We ran HSE06+BSE on alpha-quartz silica and found that its ground-state direct-exciton binding energy is 1.159 eV and its n at 589 nm including e–h interaction is 1.607. In experiments on it, the exciton binding energy is 0.6 eV (α-quartz, single crystal, approximate, absorption edge minus first exciton peak) and the refractive index is 1.544 (quartz, optical frequencies).